Calculations on Ccce AuSn4(001)/Cm AlGa3N4(010) [wurtzite (11-20)] with r2SCAN+rVV10 yield a shortest distance across of 2.18 Å and an interface dipole of -0.05 eV.
Calculations on Cd2Co3O8 [P-1] with r2SCAN+U yield a net magnetic moment of 0.08 μB/atom.
Calculations on V2AlC [R-3m] with HSE06 yield a lowest optical phonon at the zone centre (negative if imaginary) of 179.5 cm⁻¹.
Calculations on CaLaNi2P2 [P-3m1] with r2SCAN yield a states at the Fermi level per eV per atom of its element (Ca 3d) of 0.14, a states at the Fermi level per eV per atom of its element (La 5d) of 0.35, a states at the Fermi level per eV per atom of its element (La 4f) of 0.044, a states at the Fermi level per eV per atom of its element (Ni 3d) of 0.41 and a states at the Fermi level per eV per atom of its element (P 3p) of 0.23.
Calculations on Nb3AlB8 [P6/mmm] with r2SCAN yield a nearest neighbours (B–B) of 1.76 Å, a nearest neighbours (Al–B) of 2.39 Å and a nearest neighbours (Nb–B) of 2.41 Å.
With r2SCAN, we obtain for MnRh3Al2 [P4/mmm] a permittivity at 633 nm (ε1) of -1.5 and a permittivity at 633 nm (ε2) of 21.
Calculations on Ca3Ag [Cmcm] with r2SCAN yield a calculated band gap of 0.00 eV.
Calculations on Fm-3m YP(100)/I4/mmm Ba2PbO4(001) with r2SCAN+rVV10 with HSE06 band edges (remark: this method failed a lab check: a barrier's change between two metals on one substrate) yield an electron barrier of 0.44 eV and a hole barrier of 1.96 eV.
With r2SCAN, we obtain for CaRhN [P42/mmc] a shear modulus of 53.3 GPa, a Young's modulus of 137 GPa, a Poisson ratio of 0.29, a density of 5.39 g/cm³, a hydrostatic bulk modulus of 81.9 GPa and a universal anisotropy index of 3.2.
Calculations on BaCaFe4O7 [Cc] with r2SCAN+U (remark: without LO-TO splitting) yield a highest zone-center phonon frequency of 677 cm-1.
Calculations on Ce4CO3 [R-3m] with r2SCAN yield a net magnetic moment of 0.00 μB/atom.
Calculations on CaPb2P2 [P63/mmc] with r2SCAN+rVV10 yield an energy above hull of 32 meV/atom, a cohesive energy of 3.69 eV/atom, a density of 5.79 g/cm³ and a formation energy with spin-orbit coupling of -0.540 eV/atom.
Calculations on Ag5Au [Cmmm] with r2SCAN yield a nearest neighbours (Ag–Ag) of 2.90 Å and a nearest neighbours (Ag–Au) of 2.90 Å.
Calculations on free carriers (electrons) in orthorhombic AgInS2 with r2SCAN + spin-orbit coupling yield a highest power factor over relaxation time (300 K) of 1.5 ×10¹⁰ W/(m K² s), a highest power factor over relaxation time (600 K) of 4.0 ×10¹⁰ W/(m K² s) and a highest power factor over relaxation time (900 K) of 7.2 ×10¹⁰ W/(m K² s).
Calculations on C-type VP3O9 [Cc] with r2SCAN+U yield an energy above hull of 0.0 meV/atom and a density of 2.99 g/cm³.
Calculations on K2OsO2(OH)4 [I4/mmm] with HSE06 yield a calculated band gap of 1.79 eV.
Calculations on La2YTi [Pmmm] (on the lattice of La2YSc) with PBEsol+DMFT yield a calculated band gap of 0.00 eV.
With r2SCAN, we obtain for Ag2MgAsS4 [I-4] a site moments (As) of 0.08 μB and a site moments (S) of 0.11 μB.
With HSE06, we obtain for the Te(3d5/2) photoemission peak of ZnInAsTe [R3m] a binding energy from the valence band top of 569.26 eV.
Calculations on Ba2TiNbO6 [Fm-3m] with r2SCAN+rVV10 yield a shear modulus of 111 GPa and a Young's modulus of 278 GPa.
With r2SCAN+U, we obtain for Sr2ScWO6 [P21/c] a hole mass (at 13° from the normal to the ab plane) of 2.6 m_e, a hole mass (along b) of 4.8 m_e and a hole mass (at 13° from a) of 6.3 m_e.
Calculations on ordered BeZn0.5Cd0.5Te2 [Pm] with r2SCAN+D3(BJ)-ATM (remark: doubtful) yield a hole mass (harmonic mean over directions) of 0.341 m_e.
With r2SCAN, we obtain for HfTiAl [P63/mmc] a nearest neighbours (Ti–Al) of 2.68 Å and a nearest neighbours (Hf–Hf) of 2.91 Å.
With r2SCAN, we obtain for La2Co2Ga [Immm] (remark: The state that began with all its spins parallel has lost its moments, and lies 48 meV per spin above this order in r2SCAN, which is far less than parallel spins do in the model. So its spins don't follow the model, and none of these values can be relied on) a Curie Weiss temperature of -366 K.